First-principles data

Task: estimate the DFT (r2SCAN) result for tetragonal Gd<sub>3</sub>Rh<sub>2</sub>Ag in P4/mmm.
Answer: ħω_p (intraband, unscreened) 4.65 eV, minimum unscreened plasma energy over polarizations 4.09 eV, energy of the lowest plasmon mode 11.45 eV, plasmonic quality factor −ε<sub>1</sub>/ε<sub>2</sub> at 633 nm 0.25, solar absorptance of an opaque sample 43 % and visible light transmittance of a 10 nm film 37 %

Task: estimate the DFT-PBEsol result for Pt3Ni2Cu in P4/mmm (remark: without LO-TO splitting).
Answer: highest optical phonon frequency at Γ 251 1/cm